{"formula": "In1 Si1 Zr6", "sg": "Pm-3", "xc": "SevenNet-l3i5 (machine-learned potential)", "longitudinal speed of sound in a polycrystal [km/s]": 4.804, "transverse speed of sound in a polycrystal [km/s]": 2.353, "elastic Debye temperature [K]": 285.0}
{"formula": "Pd3Pb", "sg": "Pm-3m", "xc": "PET-OMAD-S (machine-learned potential)", "longitudinal speed of sound in a polycrystal [km/s]": 3.983, "transverse speed of sound in a polycrystal [km/s]": 1.958, "elastic Debye temperature [K]": 257.3}
{"formula": "Ga2Al3As5", "sg": "Cm", "xc": "PBEsol", "longitudinal speed of sound in a polycrystal [km/s]": 5.400, "transverse speed of sound in a polycrystal [km/s]": 3.057, "elastic Debye temperature [K]": 355.9}
{"formula": "Ge1 Mg3 O1", "sg": "Pm-3m", "xc": "PBEsol", "longitudinal speed of sound in a polycrystal [km/s]": 6.687, "transverse speed of sound in a polycrystal [km/s]": 4.107, "elastic Debye temperature [K]": 548.4}